First-principles data

Ba1 Rh2 Sn1 (No. 194) by PBEsol+DMFT -> electronic specific-heat coefficient γ 7.368 mJ/(mol K²)
Ag1 Ba2 Cu1 N1 (No. 11) by r2SCAN+rVV10 -> formation energy relative to the convex hull 92 meV atom⁻¹, cohesive energy (E_coh) 3.65 eV atom⁻¹, electronic DOS g(E_F) 0.27 per eV per atom, γ_band 3.15 mJ/(mol K²), D_calc 5.93 g/cc
Ag1 Pt1 Zn2 (No. 123) by r2SCAN meta-GGA -> formation energy relative to the convex hull 51 meV atom⁻¹, cohesive energy (E_coh) 3.21 eV atom⁻¹, electronic DOS g(E_F) 0.21 per eV per atom, γ_band 1.96 mJ/(mol K²), D_calc 12.09 g/cc, DFT+SOC formation energy -0.318 eV atom⁻¹
Ir5 Ta4 Zn1 (No. 123) by r2SCAN meta-GGA -> formation energy relative to the convex hull 54 meV atom⁻¹, cohesive energy (E_coh) 7.48 eV atom⁻¹, electronic DOS g(E_F) 0.73 per eV per atom, γ_band 17.1 mJ/(mol K²), D_calc 18.85 g/cc, DFT+SOC formation energy -0.593 eV atom⁻¹
Ca4Ag2AuZn (R-3m) by r2SCAN meta-GGA -> formation energy relative to the convex hull 50 meV atom⁻¹, cohesive energy (E_coh) 2.77 eV atom⁻¹, electronic DOS g(E_F) 0.75 per eV per atom, γ_band 14.16 mJ/(mol K²), D_calc 5.43 g/cc, DFT+SOC formation energy -0.400 eV atom⁻¹
As2 Br2 Mg1 Sn3 (No. 164) by PET-MAD, harmonic, on a structure that the potential relaxed and DFT didn't -> upper-to-lower edge frequency ratio of the lowest phonon band gap (machine-learning potential, 1 if no gap) 1, vibrational zero-point energy calculated with a machine learning force field 21.5 meV atom⁻¹, S_vib (298 K, MLIP) 342.4 J/(mol K)
α-MoSi2 (No. 139) by r2SCAN meta-GGA -> phonon contribution to the entropy (T = 50 K) 0.9 J/(mol K), phonon contribution to the entropy (T = 100 K) 8.7 J/(mol K), phonon contribution to the entropy (T = 200 K) 34.8 J/(mol K), phonon contribution to the entropy (T = 298 K) 57.9 J/(mol K), phonon contribution to the entropy (T = 600 K) 105.6 J/(mol K), phonon contribution to the entropy (T = 1000 K) 142.8 J/(mol K) [experiment: standard entropy 65 J/(mol K) (tetragonal, 298.15 K)]
a-P12Se88 by r2SCAN+rVV10 (remark: a learned potential made the glass) -> vibrational entropy (300 K) 5.11 k_B per atom, zero-point energy 27.8 meV atom⁻¹
Ca3 Mg1 Se8 Y3 (No. 166) by r2SCAN+rVV10 -> formation energy relative to the convex hull 31 meV atom⁻¹, cohesive energy (E_coh) 4.99 eV atom⁻¹, electronic DOS g(E_F) 0.20 per eV per atom, γ_band 7.2 mJ/(mol K²), D_calc 4.49 g/cc
Ag1 Ti2 (No. 139), ε_[100] = -0.75%, uniaxial by PBEsol+DMFT -> electronic specific-heat coefficient γ 5.265 mJ/(mol K²)
F8 Np1 Pu2 (No. 12) by r2SCAN meta-GGA -> formation energy relative to the convex hull 32 meV atom⁻¹, cohesive energy (E_coh) 5.67 eV atom⁻¹, electronic DOS g(E_F) 0.83 per eV per atom, γ_band 21.6 mJ/(mol K²), D_calc 9.60 g/cc, DFT+SOC formation energy -3.969 eV atom⁻¹
C3 N1 Sc8 (No. 166) by r2SCAN, harmonic -> band-edge frequency ratio f_upper/f_lower of the first phononic bandgap calculated with r2SCAN (1 if no gap exists) 1.05, zero-point energy E_ZP from r2SCAN phonons 56.9 meV atom⁻¹, r2SCAN vibrational entropy at 298 K 241 J/(mol K)
a-Ta0.67Bi0.21Al0.06W0.06O2.26 by r2SCAN+rVV10 (remark: a learned potential made the glass) -> vibrational entropy (300 K) 2.57 k_B per atom, zero-point energy 69.4 meV atom⁻¹
KSrAsO4·8H2O (No. 109) by r2SCAN meta-GGA -> phonon contribution to the entropy (T = 50 K) 37 J/(mol K), phonon contribution to the entropy (T = 100 K) 124 J/(mol K), phonon contribution to the entropy (T = 200 K) 298 J/(mol K), phonon contribution to the entropy (T = 298 K) 440 J/(mol K), phonon contribution to the entropy (T = 600 K) 769 J/(mol K), phonon contribution to the entropy (T = 1000 K) 1060 J/(mol K)
As1 Sb1 Sn1 Zn1 (No. 9) by r2SCAN+rVV10, harmonic, at constant volume -> isochoric heat capacity at 298 K from r2SCAN harmonic lattice dynamics 95.2 J/(mol K)
Hf1 Mg1 Sc3 (No. 11) by r2SCAN meta-GGA -> formation energy relative to the convex hull 63 meV atom⁻¹, cohesive energy (E_coh) 3.99 eV atom⁻¹, electronic DOS g(E_F) 1.01 per eV per atom, γ_band 11.90 mJ/(mol K²), D_calc 4.73 g/cc, DFT+SOC formation energy 0.043 eV atom⁻¹
Gd5In3O (I4/mcm) by r2SCAN meta-GGA -> phonon contribution to the entropy (T = 50 K) 70.2 J/(mol K), phonon contribution to the entropy (T = 100 K) 172.8 J/(mol K), phonon contribution to the entropy (T = 200 K) 306.9 J/(mol K), phonon contribution to the entropy (T = 298 K) 390.6 J/(mol K), phonon contribution to the entropy (T = 600 K) 544.5 J/(mol K), phonon contribution to the entropy (T = 1000 K) 657.9 J/(mol K)
CuGa2 with 1 of 7 Cu atoms replaced by Zn and 3 of 14 Ga atoms by Al by r2SCAN meta-GGA -> (V_compound − V_elements)/V_elements -5.31 %, formation enthalpy ΔH_f -0.0693 eV/atom, energy relative to competing phases 0.035 eV/atom
Al1 Co2 Tm2 (No. 71) by r2SCAN meta-GGA -> formation energy relative to the convex hull 5 meV atom⁻¹, electronic DOS g(E_F) 0.72 per eV per atom, γ_band 8.50 mJ/(mol K²), D_calc 9.00 g/cc, total magnetization excluding 4f moments 0.00 μB per formula unit
C3 Cu2 S3 (No. 2) by r2SCAN meta-GGA -> phonon contribution to the entropy (T = 50 K) 21.6 J/(mol K), phonon contribution to the entropy (T = 100 K) 57.6 J/(mol K), phonon contribution to the entropy (T = 200 K) 121.6 J/(mol K), phonon contribution to the entropy (T = 298 K) 172.0 J/(mol K), phonon contribution to the entropy (T = 600 K) 281.6 J/(mol K), phonon contribution to the entropy (T = 1000 K) 374.4 J/(mol K)
Rh2Te (P-62m) by r2SCAN meta-GGA -> formation energy relative to the convex hull 82 meV atom⁻¹, cohesive energy (E_coh) 4.57 eV atom⁻¹, electronic DOS g(E_F) 0.38 per eV per atom, γ_band 2.70 mJ/(mol K²), D_calc 11.04 g/cc, DFT+SOC formation energy -0.167 eV atom⁻¹
Au5 Mo1 (No. 189) by PBEsol+DMFT -> electronic specific-heat coefficient γ 24.828 mJ/(mol K²)
Co4 Cu1 Ni8 (No. 12) by PBEsol+DMFT -> electronic specific-heat coefficient γ 339.2 mJ/(mol K²)
Pd1 Ta1 (No. 129) by r2SCAN meta-GGA -> V(300 K) 16.51 A^3/atom, density at 300 K 14.45 g/cc, bulk modulus without zero-point or thermal effects 220 GPa, bulk modulus at 0 K 218 GPa, bulk modulus at 300 K 213 GPa, heat capacity at constant pressure (T = 300 K) 49.4 J/(mol K)